Formula & Symmetry & System & Functional & Remark & Result \\
\hline
W$_{2}$Ta$_{3}$ & #12 & - & DFT (r2SCAN) & without LO-TO splitting & highest Γ-point phonon frequency 184 cm⁻¹ \\
CuGaSe$_{2}$(101) with a tetragonal GeO$_{2}$(110) overlayer & - & - & r2SCAN+rVV10 with HSE06 band edges & - & VBO (GeO$_{2}$ relative to CuGaSe$_{2}$) -3.27 eV; CBO (GeO$_{2}$ relative to CuGaSe$_{2}$) -0.89 eV \\
β-K$_{2}$Hg$_{3}$Ge$_{2}$S$_{8}$ & - & holes & HSE06+SOC & - & Seebeck coefficient (1e+18 cm⁻³ doping, 900 K) 613 μV/K; Seebeck coefficient (1e+19 cm⁻³ doping, 900 K) 416 μV/K; Seebeck coefficient (1e+20 cm⁻³ doping, 900 K) 226 μV/K; Seebeck coefficient (1e+21 cm⁻³ doping, 900 K) 85 μV/K \\
Na$_{2}$BaSi$_{2}$O$_{6}$ & #4 & conduction electrons & r2SCAN+SOC & - & (S²σ/τ)_max at T = 300 K 2.8 ×10¹⁰ W/(m K² s); (S²σ/τ)_max at T = 600 K 7.8 ×10¹⁰ W/(m K² s); (S²σ/τ)_max at T = 900 K 13 ×10¹⁰ W/(m K² s) \\